DFT results

r2SCAN+rVV10 gives Y$_3$Se$_2$S$_2$ (C2/m, #12) an Y 4d electron count per atom (filled states) of 1.9, a Se 4p electron count per atom (filled states) of 4.6, a mean energy of the filled selenium 4p states measured from the Fermi level of -3.71 eV, a S 3p electron count per atom (filled states) of 4.7 and a mean energy of the filled sulfur 3p states measured from the Fermi level of -4.86 eV.
DFT-r2SCAN gives ScAu$_2$In$_2$ (Pmmn, #59) an electronic density of states N(E$_F$) with SO coupling of 0.27 per eV per atom.
DFT-r2SCAN gives Y$_{12}$Ru$_6$Bi (Im-3, #204) a mean atoms-in-molecules (AIM) basin volume for Y of 19.9 Å3, a mean atoms-in-molecules (AIM) basin volume for Ru of 31.4 Å3 and a mean atoms-in-molecules (AIM) basin volume for Bi of 48.9 Å3.
DFT-r2SCAN predicts that Sr$_3$MgGeN$_4$ (Pnna, #52) has a vibrational free energy at 50 K of 56 meV per atom, a vibrational free energy at 100 K of 54 meV per atom, a vibrational free energy at 200 K of 42 meV per atom, a vibrational free energy at 298 K of 22 meV per atom, a vibrational free energy at 600 K of -78 meV per atom and a vibrational free energy at 1000 K of -267 meV per atom.
DFT-r2SCAN gives the Si 2p core level of fresnoite (Ba$_2$TiSi$_2$O$_8$) (reference: silicon, in space group 227) a binding energy relative to the valence band maximum of 98.99 eV, a core-level shift of 0.20 eV, an initial-state term of the binding energy shift ΔE$_B$ of -1.93 eV and a final-state contribution to the CLS of 2.14 eV.
r2SCAN+rVV10 predicts that IrI3 (C2/m) has a conduction-band mass along the layers of 2.1 m0, an electron DOS effective mass of 5.0 m0, an effective density of states in the conduction band at room temperature of 2.8e+20 cm⁻³, an energy separation between the two lowest conduction bands of 0.03 eV, an effective mass (holes) of 1.5 m0 and a hole mass m$_h$ along the layers of 1.3 m0.
r2SCAN+rVV10 gives Os(0001) on ZrO2(111) (baddeleyite structure) (remark: this method failed a lab check: a work of adhesion's change between two substrates) a W$_{sep}$ of 1.57 J m⁻², a work of adhesion (capped at twice the metal surface energy) of 1.57 J m⁻² and an equilibrium contact angle of 125 deg.
DFT-PBEsol gives Zr$_2$InN (P6$_3$/mmc, #194) (-1% axial strain in the [0001] direction) an electronic density of states near the Fermi level (within about 0.2 eV) of 0.412 states/eV per atom, a strain-induced change in total energy of 0.836 meV per atom and a longitudinal stress in uniaxial tension (+) or compression (−) of -1.716 GPa.
As measured, SrMoO4 (I41/a) has a formation enthalpy of -371.3 kcal/mol (298 K). r2SCAN+D4 predicts that scheelite-type SrMoO$_4$ (I4$_1$/a, #88) has a ΔE$_f$ of -2.80 eV/atom.
r2SCAN+U predicts that MgMn$_2$(PO$_4$)$_2$ (P-1, #2) has a net magnetic moment μ of 0.00 μB/atom.
DFT-PBEsol gives BaYAu2 (P4/mmm) a minimum optical phonon frequency ω$_{min}$ at the Γ point (imaginary modes negative) of 54.14 cm-1, a phonon-induced electrical resistivity parallel to the basal plane at room temperature of 30.16 μΩ cm, an e-ph resistivity at room temperature (I ∥ c) of 27.98 μΩ cm, an electron-phonon coupling strength λ of 0.522 and an electron mean free path at room temperature of 4.592 nm.
DFT-r2SCAN predicts that HfSiP (P4/nmm) has an Im ε$_{inter}$ at ħω = 3 eV of 17 and an Im ε$_{inter}$ at ħω = 5 eV of 16.
r2SCAN+SOC predicts that holes in TlSbP$_2$S$_6$ (P2$_1$, #4) has a thermopower at 900 K for a doping level of 1e+18 cm⁻³ of 750 uV/K, a thermopower at 900 K for a doping level of 1e+19 cm⁻³ of 552 uV/K, a thermopower at 900 K for a doping level of 1e+20 cm⁻³ of 353 uV/K and a thermopower at 900 K for a doping level of 1e+21 cm⁻³ of 151 uV/K.
r2SCAN+rVV10 gives Pd$_{13}$Ge$_2$ (P-1, #2) a net magnetic moment μ of 0.00 μB/atom.
a dielectric-dependent hybrid+SOC predicts that CaSnO3/KNbO3 on CaSnO3(001) has a valence band offset ΔE$_v$ (positive if lower in KNbO$_3$) of -0.772 eV, a theoretical band gap E$_g$ of CaSnO$_3$ of 4.99 eV and a theoretical band gap E$_g$ of KNbO$_3$ of 2.94 eV.
DFT-PBEsol gives Zn$_2$SnO$_4$ (I4$_1$/amd, #141) (under 9 GPa pressure) a V/N of 10.1 Å^3/atom.
DFT-r2SCAN predicts that Ni$_3$Pt$_{12}$Zn (P4/mmm, #123) has a ΔE$_f$ of -0.16 eV/atom.
r2SCAN+rVV10 predicts that Sc4SbTe3 (I4/mmm) has a theoretical VBM–CBM gap of 0.00 eV.
DFT-HSE06 gives the H interstitial ($\mathrm{H_{i}}$) in InAsS$_3$ (Pnma, #62) (remark: further charges may be stable) an E(-1/+1) - E$_{VBM}$ of 1.58 eV and an E$_{CBM}$ - E(-1/+1) of 0.08 eV.
WC predicts that Ca$_3$AlO (Pm-3m, #221) has an electronic density of states near the Fermi level (within about 0.4 eV) of 0.570 states/eV per atom.
DFT-r2SCAN gives a (0001)-oriented surface of Rh$_2$Cu$_2$Zn$_3$ (R-3m, #166) (6.0 Å slab) a theoretical VBM–CBM gap of 0.00 eV.
HSEsol gives La$_2$BeO$_4$ (P2$_1$/c, #14) a static ε$_r$ of 26.4.
DFT-r2SCAN gives Y$_3$GaN (Cmcm, #63) a N 2p electron count per atom (filled states) of 4.1 and a mean energy of the filled nitrogen 2p states measured from the Fermi level of -3.61 eV.
r2SCAN+rVV10 shifted to the HSE06 gap predicts that Pb2Zr3S8 (C2/m) has a refractive index along the b axis at 589 nm of 3.50, a refractive index (589 nm, nearly ⊥ ab plane) of 3.53 and a refractive index at 589 nm in a direction 8° from the a axis of 3.86.
DFT-r2SCAN predicts that K$_4$FeTe$_3$ (C2/m, #12) has a theoretical VBM–CBM gap of 1.04 eV.
DFT-HSE06 predicts that Li$_4$RhOsO$_6$ (C2, #5) has a theoretical VBM–CBM gap of 2.52 eV.
r2SCAN+rVV10 predicts that Fm-3m NbN(100) on Fm-3m PbTe(100) (remark: this method failed a lab check: work of separation) has a W$_{sep}$ of 0.991 J m⁻².
r2SCAN+U predicts that HgPuRuO$_6$ (C2/c, #15) has a Ru 4d electron count per atom (filled states) of 5.6, a centre of gravity of the occupied Ru 4d states with respect to the top of the valence band of -4.23 eV, an O 2p electron count per atom (filled states) of 4.7 and a centre of gravity of the occupied O 2p states with respect to the top of the valence band of -3.23 eV.
r2SCAN+U predicts that Tutton salt Cs$_2$Co(SO$_4$)$_2$·6H$_2$O has an electron DOS effective mass of 22 m0, an effective density of states in the conduction band at room temperature of 2.6e+21 cm⁻³, an energy separation to the next conduction band of the same spin of 0.00 eV, an absolute energy difference between the majority- and minority-spin conduction band edges of 1.01 eV, a hole density-of-states effective mass of 17 m0 and an effective density of states for holes at room temperature of 1.7e+21 cm⁻³.
DFT-r2SCAN gives YPtCrO$_6$ (P-31c, #163) an unscreened plasma frequency of 0.69 eV, a Fermi-surface rms average of v$_F$ of 0.79 ×10⁵ m/s, a bulk resistivity × electron mean free path of 88.1 ×10⁻¹⁶ Ω m², a smallest principal plasma frequency of 0.66 eV, a maximum plasma frequency of 0.74 eV and a resistivity × MFP along the best axis of 78.9 ×10⁻¹⁶ Ω m².
evGW@r2SCAN gives Pb$_2$SnTi$_3$O$_9$ (Cmmm, #65) a theoretical VBM–CBM gap of 2.82 eV.
r2SCAN with HSE06 band edges predicts that Y on Th's site in Rb4ThMo4O16 (C2/c) (in the growth that favours it most) has a formation energy in the +1 charge state with the Fermi level at the valence band maximum of 0.80 eV, a formation energy in the 0 charge state with the Fermi level at the valence band maximum of 1.66 eV and a formation energy in the -1 charge state with the Fermi level at the valence band maximum of 3.10 eV.